Li on Sr's site in K2SrP4O12 (I-4) was studied in r²SCAN with HSE06 band edges (remark: further charges may be stable), where its no. of unpaired electrons for defect charge 0 equals 1 and its no. of unpaired electrons for defect charge -1 equals 0.00.